DFT results

Compound, Symmetry, Theory, Result
Ba5Sr4, No. 139, DFT-r2SCAN, Ba 5p orbital occupancy per atom 6.0; DOS-weighted average of E − E_F over occupied Ba 5p states -14.69 eV
Ag2Cs2F7Rb, No. 139, DFT-r2SCAN, F 2p orbital occupancy per atom 5.7; DOS-weighted average of E − E_F over occupied F 2p states -3.41 eV
Y3Rh2PtZn3, P-62m, DFT-r2SCAN, Y 4d orbital occupancy per atom 2.2; DOS-weighted average of E − E_F over occupied Y 4d states -2.55 eV; Rh 4d orbital occupancy per atom 8.6; DOS-weighted average of E − E_F over occupied Rh 4d states -2.40 eV; Pt 5d orbital occupancy per atom 9.2; DOS-weighted average of E − E_F over occupied Pt 5d states -3.55 eV
Ba2Ge4PtZn3, No. 115, DFT-r2SCAN, Ba 5p orbital occupancy per atom 6.0; DOS-weighted average of E − E_F over occupied Ba 5p states -13.33 eV; Pt 5d orbital occupancy per atom 9.1; DOS-weighted average of E − E_F over occupied Pt 5d states -3.18 eV; Zn 3d orbital occupancy per atom 10; DOS-weighted average of E − E_F over occupied Zn 3d states -7.49 eV
Al4InPt3Y2, No. 115, DFT-r2SCAN, Y 4d orbital occupancy per atom 2.0; DOS-weighted average of E − E_F over occupied Y 4d states -2.33 eV; Pt 5d orbital occupancy per atom 9.0; DOS-weighted average of E − E_F over occupied Pt 5d states -3.84 eV; In 5s orbital occupancy per atom 0.9; DOS-weighted average of E − E_F over occupied In 5s states -6.88 eV
AgF6LuRb2, No. 87, DFT-r2SCAN, Rb 4p orbital occupancy per atom 6.0; Rb 4p-band center vs. VBM (occupied states) -9.59 eV; Ag 4d orbital occupancy per atom 10; Ag 4d-band center vs. VBM (occupied states) -0.72 eV; Lu 5d orbital occupancy per atom 1.1; Lu 5d-band center vs. VBM (occupied states) -4.29 eV
CaY2Zn9, No. 166, DFT-r2SCAN, Y 4d orbital occupancy per atom 2.7; DOS-weighted average of E − E_F over occupied Y 4d states -1.85 eV; Zn 3d orbital occupancy per atom 10; DOS-weighted average of E − E_F over occupied Zn 3d states -7.45 eV
HfSb2Sr, No. 166, r2SCAN+rVV10, Hf 5d orbital occupancy per atom 2.8; Sb 5s orbital occupancy per atom 1.6; DOS-weighted average of E − E_F over occupied Sb 5s states -9.27 eV; Sb 5p orbital occupancy per atom 4.2; DOS-weighted average of E − E_F over occupied Sb 5p states -2.42 eV